Q: What does r²SCAN give for rhombohedral elemental antimony (space group R-3m, no. 166)?
A: The volume of the conventional unit cell (hexagonal axes, 6 atoms) is 189.7 Å³.

Q: What does r²SCAN give for KCuF5 (space group P-1, no. 2)?
A: The volume of the unit cell is 192.5 Å³ and the number of atoms in the cell is 14.

Q: What does GGA-PBEsol give for PbZr5C3Ge3 (space group P3m1, no. 156)?
A: The volume of the unit cell (Z = 1) is 240.1 Å³.

Q: What does PET-OMAD-S (machine-learned potential) give for HfZrV2W2 (space group Pmma, no. 51)?
A: The volume of the unit cell (12 atoms) is 203.0 Å³ and the volume per atom is 16.92 Å³.

Q: What does GGA-PBE give for YNi2B2C (yttrium nickel borocarbide) (space group I4/mmm, no. 139)?
A: The cell volume V is 130.7 Å³ and the number of formula units Z is 2.

Q: What does r2SCAN+SOC give for sigma-Ta2Al?
A: The cell volume V is 508.6 Å³, the number of atoms in the cell is 30 and the volume per atom is 16.95 Å³.

Q: What does BEEF-vdW give for orthorhombic lanthanum indium oxide?
A: The cell volume V is 292.2 Å³ and the number of atoms in the cell is 20.

Task: estimate the GGA-PBEsol result for Ti3Co2Cu (space group P4/mmm, no. 123).
Answer: volume of the unit cell 78.34 Å³, number of atoms in the cell 6 and volume per atom 13.06 Å³